Simulation summary

According to r2SCAN+U, PbMnPuO5 (space group C2/c) has a unit cell volume (Z = 4) of 512.0 Å³ and a volume per atom of 16.00 Å³.
At the MACE-MPA-0 (machine-learned potential) level, SSeTe4Y4 (space group No. 44) shows a unit-cell volume of 715.6 Å³ and a number of formula units Z of 2.
According to r2SCAN+rVV10, Ge4Te3Se (space group R3m) has a unit cell volume (hexagonal axes) of 633.6 Å³, a number of formula units Z of 3 and a volume per atom of 26.40 Å³.
At the LDA level, Cu5Mo (space group No. 167) shows a unit cell volume (hexagonal axes) of 425.6 Å³ and a number of formula units Z of 6.
At the HSE level, Ag2S2SiTe2Zn (space group No. 6) shows a unit cell volume (16 atoms) of 405.7 Å³.
According to GGA-PBE, rock-salt lutetium nitride has a unit cell volume (8 atoms) of 108.2 Å³ and a volume per atom of 13.52 Å³.
At the r²SCAN level, VCo6Ga5 (space group Cmmm) shows a unit cell volume of 281.5 Å³ and a number of atoms in the cell of 24.
According to HSE, BC3Nb3Ta (space group No. 8) has a unit-cell volume (16 atoms) of 173.7 Å³.
At the AM05 level, yttrium cobaltite (space group No. 167) shows a volume of the conventional unit cell (hexagonal axes) of 298.7 Å³ and a number of formula units Z of 6.
At the r2SCAN+rVV10 level, ordered Mg0.25Hg0.75S0.5Se0.5 (space group No. 160) shows a volume of the conventional unit cell (hexagonal axes) of 635.6 Å³, a number of atoms in the cell of 24 and a volume per atom of 26.48 Å³.
According to HSE, Al3As3InN (space group No. 25) has a unit cell volume of 159.1 Å³ and a number of atoms in the cell of 8.
At the HSE level, BCoMn (space group No. 46) shows a volume of the conventional unit cell (Z = 4) of 117.2 Å³ and a volume per atom of 9.770 Å³.
According to r2SCAN+rVV10, orthorhombic Ca5Sb3 has a conventional cell volume (Z = 4) of 982.7 Å³.
According to r2SCAN+rVV10, AlReTh (space group No. 74) has a unit cell volume of 237.1 Å³ and a number of formula units Z of 4.
According to HSE, MgInBi (space group F-43m) has a cell volume of 351.5 Å³ and a number of formula units Z of 4.
At the LDA level, ordered Sn0.25Ge0.625Si0.125 (space group No. 160) shows a cell volume (hexagonal axes) of 581.7 Å³ and a number of atoms in the cell of 24.
According to SevenNet-l3i5 (machine-learned potential), O6Sn2TiZr (space group No. 25) has a unit cell volume of 145.2 Å³, a number of formula units Z of 1 and a volume per atom of 14.52 Å³.
At the LDA level, alumina (space group No. 148) shows a unit-cell volume (hexagonal axes, 30 atoms) of 263.8 Å³ and a volume per atom of 8.793 Å³.
At the rVV10 level, ordered PtSe1.25S0.25Te0.5 (space group No. 1) shows a unit cell volume (12 atoms) of 272.3 Å³ and a volume per atom of 22.69 Å³.
At the PET-MAD-S 1.6 (machine-learned potential) level, InRu2Y3 (space group No. 123) shows a conventional cell volume of 130.4 Å³, a number of formula units Z of 1 and a volume per atom of 21.74 Å³.
According to r²SCAN, Cs2F6Th (space group No. 71) has a unit cell volume of 391.9 Å³ and a number of atoms in the cell of 18.
At the GGA-PBEsol level, CdHgMgS3 (space group No. 44) shows a cell volume of 290.6 Å³ and a number of formula units Z of 2.
At the Stillinger-Weber (force field) level, Cd4HgTe6Zn (space group No. 156) shows a unit cell volume of 394.6 Å³ and a number of atoms in the cell of 12.
According to r2SCAN+rVV10, ordered GeTe0.5S0.5 (space group No. 11) has a unit-cell volume (8 atoms) of 198.6 Å³.
According to MACE-MPA-0 (machine-learned potential), K2TlCl3 (space group Immm) has a volume of the unit cell (12 atoms) of 405.5 Å³ and a volume per atom of 33.79 Å³.
According to GGA-PBEsol, calcite-type lutetium borate has a unit cell volume (hexagonal axes) of 335.7 Å³ and a number of formula units Z of 6.
At the r2SCAN+rVV10 level, Cd4Se3S (space group Pmn21) shows a cell volume V of 440.5 Å³ and a number of formula units Z of 2.
At the r²SCAN level, Ga2Nb5Sn (space group No. 69) shows a cell volume V (Z = 8) of 1126 Å³ and a volume per atom of 17.59 Å³.
At the r²SCAN level, HfO10Sn4 (space group No. 65) shows a unit cell volume (Z = 4) of 731.4 Å³ and a volume per atom of 12.19 Å³.
At the r²SCAN level, Co4RuSi10 (space group No. 12) shows a volume of the conventional unit cell (Z = 2) of 386.7 Å³.
At the GGA-PBE level, baddeleyite (zirconia) shows a volume of the conventional unit cell (Z = 4) of 144.3 Å³.
According to HSE, Au2S (space group Pn-3m) has a unit cell volume (6 atoms) of 149.2 Å³.